AuSb4Te7 (space group P-3m1) | r2SCAN+rVV10 | width of hyperbolic range: 0.00 eV | mean interband ε2 from 800 to 2500 nm: 37
BaLa2Ag3 (space group P4/mmm) | r2SCAN | width of hyperbolic range: 0.00 eV | mean interband ε2 from 800 to 2500 nm: 23
tetragonal CrMnPd$_4$Ga$_2$ (space group P4/mmm, no. 123) | r2SCAN | width of hyperbolic range: 0.00 eV | mean interband ε2 from 800 to 2500 nm: 34
tetragonal Ba$_{10}$Sb$_4$O$_3$ (space group I4/mmm, no. 139) | r2SCAN+rVV10 | width of hyperbolic range: 0.00 eV | mean interband ε2 from 800 to 2500 nm: 5.9
tetragonal YScB$_{12}$ (space group P4/mmm, no. 123) | r2SCAN | width of hyperbolic range: 0.00 eV | mean interband ε2 from 800 to 2500 nm: 5.9
trigonal Sc$_3$Pt$_2$Zn (space group P$\bar{3}$m1, no. 164) | r2SCAN | width of hyperbolic range: 0.00 eV | mean interband ε2 from 800 to 2500 nm: 34
hexagonal ScFe$_3$Si$_2$ (space group P6/mmm, no. 191) | r2SCAN | width of hyperbolic range: 0.00 eV | mean interband ε2 from 800 to 2500 nm: 45
orthorhombic BaIrIn$_4$ (space group Pmma, no. 51) | r2SCAN | width of hyperbolic range: 0.00 eV | mean interband ε2 from 800 to 2500 nm: 25